Within CHGNet 0.3.0 (machine-learned potential), rock-salt VN in Fm-3m is found to have a unit-cell volume (8 atoms) of 70.26 Å³.
Within DFT-PBEsol, the palladium platinum aluminum germanide PdPt3Al3Ge in P1 is found to have a cell volume V (8 atoms) of 116.7 Å³.
the zinc titanium telluride ZnTi2Te4 in Fd-3m was studied in DFT-r2SCAN, where its unit-cell volume (56 atoms) equals 1557 Å³ and its volume per atom equals 27.81 Å³.
Within vdW-DF-cx, intermetallic TiGaAl in P4/nmm is found to have a unit cell volume of 95.68 Å³ and a number of atoms in the cell of 6.